[r²SCAN] Li2CN2 in I4/mmm, #139: frequency of the highest polar LO mode = 2215 1/cm